1. V2TaNbC4 [P4/mmm, #123]: GGA-PBEsol elastic stiffness constant C33 707.3 GPa, elastic stiffness constant C44 176.8 GPa, Hill-averaged Poisson ratio 0.225, longitudinal wave velocity of the polycrystalline aggregate 8.336 km/s, transverse elastic wave velocity in the polycrystal 4.968 km/s, Debye temperature (elastic) 759.8 K
2. AlBNAs [R3m]: GGA-PBEsol elastic stiffness constant C33 349.1 GPa, elastic stiffness constant C44 70.76 GPa, Hill-averaged Poisson ratio 0.224, longitudinal wave velocity of the polycrystalline aggregate 8.273 km/s, transverse elastic wave velocity in the polycrystal 4.931 km/s, Debye temperature (elastic) 702.2 K
3. β-cristobalite silica [I-42d, #122], -3% equibiaxial strain in (001): GGA-PBEsol elastic stiffness constant C33 94.98 GPa, elastic stiffness constant C44 24.95 GPa, strain energy 3.624 meV/atom, mean in-plane normal stress in the tension-positive convention -1.174 GPa, Hill-averaged Poisson ratio 0.088, longitudinal wave velocity of the polycrystalline aggregate 5.338 km/s; vs experiment: unstrained SiO2 (amorphous): Poisson's ratio = 0.17 (glass); unstrained SiO2 (amorphous, fused quartz): longitudinal speed of sound = 5968 m/s
4. PbFBr [P4/nmm]: GGA-PBEsol elastic stiffness constant C33 46.32 GPa, elastic stiffness constant C44 21.11 GPa, Hill-averaged Poisson ratio 0.324, longitudinal wave velocity of the polycrystalline aggregate 3.035 km/s, transverse elastic wave velocity in the polycrystal 1.549 km/s, Debye temperature (elastic) 185.6 K